{"compound": "GdPdP", "space_group": "P63/mmc", "method": "DFT (r2SCAN)", "total spin moment [μB per formula unit]": 7.09}
{"compound": "Sr4Nb5O15", "space_group": "C2/m", "method": "DFT (r2SCAN)", "total magnetic moment [μB per formula unit]": 0.00}
{"compound": "WNiB", "space_group": "Pnma", "method": "DFT (r2SCAN)", "total magnetic moment [μB/formula unit]": 0.00}
{"compound": "TbNi2Al3", "space_group": "P6/mmm", "method": "DFT (r2SCAN)", "remark": "4f moments left out", "magnetic moment [μB per formula unit]": 0.00}
{"compound": "Tb3Ta2B10", "space_group": "P6/mmm", "method": "DFT (PBE)", "remark": "4f moments left out", "net moment [μB/formula unit]": 0.00}
{"compound": "MnFeAl2", "space_group": "P4/mmm", "method": "LDA (VWN)", "remark": "other calculations of this phase find no net moment", "net moment per formula unit [μB]": 2.34}
{"compound": "TiFePt3Ni3", "space_group": "P-4m2", "method": "DFT (PBEsol)", "remark": "another spin order may be lower", "total magnetic moment [μB/formula unit]": 5.28}
{"compound": "Li3SbSe4", "space_group": "P-43m", "method": "r²SCAN+rVV10", "total spin moment per formula unit [μB]": 0.00}
{"compound": "EuPd2As2", "space_group": "I4/mmm", "method": "DFT (r2SCAN)", "net moment per formula unit [μB]": 0.00}
{"compound": "Sr3FeNb2O9", "space_group": "P-3m1", "method": "DFT (r2SCAN)", "remark": "another spin order may be lower", "total magnetic moment [μB per formula unit]": 4.00}
{"compound": "Zr3Ni2Ga4", "space_group": "C2/m", "method": "DFT (r2SCAN)", "total magnetic moment [μB per formula unit]": 0.00}
{"compound": "Bi2Fe4O9", "space_group": "Pbam", "method": "r²SCAN+U", "total spin moment per formula unit [μB]": 0.00}
{"compound": "K2NiO2", "space_group": "I4/mmm", "method": "DFT (PBE)", "total magnetic moment [μB per formula unit]": 0.00}
{"compound": "HfNi5", "space_group": "F-43m", "method": "DFT (r2SCAN)", "net moment [μB/formula unit]": 1.47}
{"compound": "CaGeN2", "space_group": "R-3m", "method": "DFT (PBE)", "net magnetic moment [μB/formula unit]": 0.00}
{"compound": "Eu2SeTe", "space_group": "P4/mmm", "method": "DFT (PBEsol)", "remark": "another spin order may be lower", "total magnetic moment per formula unit [μB]": 13.92}
{"compound": "In2TaO5", "space_group": "Pc", "method": "DFT (r2SCAN)", "magnetic moment [μB per formula unit]": 0.00}
{"compound": "Co3Ag2Ru3", "space_group": "P3m1", "method": "r²SCAN+rVV10", "remark": "not the ground state", "net moment [μB/formula unit]": 6.92}
{"compound": "Tc2Ge", "space_group": "I4/mmm", "method": "DFT (r2SCAN)", "magnetic moment [μB/formula unit]": 0.00}
{"compound": "cuspidine-type Gd4Ga2O9", "method": "DFT (r2SCAN)", "remark": "the magnetic order is undecided", "total spin moment [μB per formula unit]": 0.00}
{"compound": "Fe5Ni4Si3", "space_group": "Imm2", "method": "hybrid DFT (HSE06)", "remark": "another spin order may be lower", "net moment [μB/formula unit]": 16.0}
{"compound": "TaCo8", "space_group": "I4/mmm", "method": "DFT (r2SCAN)", "net magnetic moment per f.u. [μ_B]": 11.91}
{"compound": "Sc2Be2I", "space_group": "P-6m2", "method": "DFT (PBE)", "magnetic moment [μB per formula unit]": 0.00}
{"compound": "Ca3CdSe3S", "space_group": "Pm-3m", "method": "DFT (r2SCAN)", "net moment per formula unit [μB]": 0.00}